Simulation summary

HfAlC2 in P4/mmm, #123 was studied in DFT (r2SCAN), where its lowest zone-center optical phonon frequency (negative if imaginary) equals 193.3 cm^-1, its orientation-averaged linear thermal expansion coefficient αL(300 K) equals 9.791 ppm/K, its α⊥c(300 K) equals 9.314 ppm/K, its linear thermal expansion coefficient parallel to the c axis at 300 K equals 10.74 ppm/K, its Grüneisen γ(300 K) equals 2.135 and its isobaric heat capacity Cp at T = 300 K equals 81.76 J/(mol K).
ordered In0.75Al0.25P in I-42m, #121 was studied in DFT-PBEsol, where its lowest zone-center optical phonon frequency (negative if imaginary) equals 71.07 cm^-1, its orientation-averaged linear thermal expansion coefficient αL(300 K) equals 3.632 ppm/K, its Grüneisen γ(300 K) equals 0.509, its isobaric heat capacity Cp at T = 300 K equals 44.34 J/(mol K) and its entropy at 298.15 K equals 59.32 J/(mol K).
Within DFT (r2SCAN), delafossite AgAlO2 in R-3m, #166 (at 6 GPa) is found to have a lowest zone-center optical phonon frequency (negative if imaginary) of 92.43 cm^-1, an α⊥c(300 K) of 7.106 ppm/K, an isobaric heat capacity Cp at T = 300 K of 71.48 J/(mol K) and an entropy at 298.15 K of 66.72 J/(mol K).
Within DFT (r2SCAN), ScInN2 in P2/m is found to have a lowest zone-center optical phonon frequency (negative if imaginary) of 112.8 cm^-1, an orientation-averaged linear thermal expansion coefficient αL(300 K) of 8.825 ppm/K, a Grüneisen γ(300 K) of 1.911, an isobaric heat capacity Cp at T = 300 K of 81.28 J/(mol K) and an entropy at 298.15 K of 80.28 J/(mol K).
Within DFT (r2SCAN), PtIr in Pmmn is found to have a lowest zone-center optical phonon frequency (negative if imaginary) of 86.22 cm^-1, an orientation-averaged linear thermal expansion coefficient αL(300 K) of 7.526 ppm/K, a Grüneisen γ(300 K) of 2.589, an isobaric heat capacity Cp at T = 300 K of 50.58 J/(mol K) and an entropy at 298.15 K of 76.58 J/(mol K).
ordered Mg2Si0.5Ge0.5 in R-3m, #166 was studied in PET-OMAD-S (machine-learned potential), where its lowest zone-center optical phonon frequency (negative if imaginary) equals 97.63 cm^-1, its orientation-averaged linear thermal expansion coefficient αL(300 K) equals 15.43 ppm/K, its α⊥c(300 K) equals 15.46 ppm/K, its linear thermal expansion coefficient parallel to the c axis at 300 K equals 15.38 ppm/K, its Grüneisen γ(300 K) equals 1.310 and its isobaric heat capacity Cp at T = 300 K equals 69.90 J/(mol K).
ZrNbCN in P4/mmm was studied in DFT-PBEsol, where its lowest zone-center optical phonon frequency (negative if imaginary) equals 200.2 cm^-1, its orientation-averaged linear thermal expansion coefficient αL(300 K) equals 6.000 ppm/K, its α⊥c(300 K) equals 5.569 ppm/K, its linear thermal expansion coefficient parallel to the c axis at 300 K equals 6.863 ppm/K, its Grüneisen γ(300 K) equals 1.859 and its isobaric heat capacity Cp at T = 300 K equals 77.88 J/(mol K).
Mo2WAl in P4/mmm was studied in DFT-PBEsol, where its lowest zone-center optical phonon frequency (negative if imaginary) equals 138.9 cm^-1, its orientation-averaged linear thermal expansion coefficient αL(300 K) equals 6.496 ppm/K, its Grüneisen γ(300 K) equals 1.774, its isobaric heat capacity Cp at T = 300 K equals 95.76 J/(mol K) and its entropy at 298.15 K equals 125.80 J/(mol K).
Within DFT-PBEsol, ikunolite (Bi4S3) is found to have a lowest zone-center optical phonon frequency (negative if imaginary) of 26.11 cm^-1, an orientation-averaged linear thermal expansion coefficient αL(300 K) of 15.20 ppm/K, a Grüneisen γ(300 K) of 1.228, an isobaric heat capacity Cp at T = 300 K of 172.69 J/(mol K) and an entropy at 298.15 K of 314.09 J/(mol K).
L11 PtPd in R-3m was studied in DFT (r2SCAN), where its lowest zone-center optical phonon frequency (negative if imaginary) equals 103.2 cm^-1, its orientation-averaged linear thermal expansion coefficient αL(300 K) equals 10.20 ppm/K, its α⊥c(300 K) equals 8.712 ppm/K, its linear thermal expansion coefficient parallel to the c axis at 300 K equals 13.19 ppm/K, its Grüneisen γ(300 K) equals 2.563 and its isobaric heat capacity Cp at T = 300 K equals 51.54 J/(mol K).
ordered InAs0.5Sb0.5 in R-3m, #166 was studied in DFT (r2SCAN), where its lowest zone-center optical phonon frequency (negative if imaginary) equals 74.20 cm^-1, its orientation-averaged linear thermal expansion coefficient αL(300 K) equals 18.94 ppm/K, its Grüneisen γ(300 K) equals 2.205, its isobaric heat capacity Cp at T = 300 K equals 51.52 J/(mol K) and its entropy at 298.15 K equals 94.98 J/(mol K).
AlBiO4 in Cmmm was studied in DFT-PBEsol, where its lowest zone-center optical phonon frequency (negative if imaginary) equals 103.8 cm^-1, its orientation-averaged linear thermal expansion coefficient αL(300 K) equals 4.996 ppm/K, its Grüneisen γ(300 K) equals 0.976, its isobaric heat capacity Cp at T = 300 K equals 112.68 J/(mol K) and its entropy at 298.15 K equals 107.64 J/(mol K).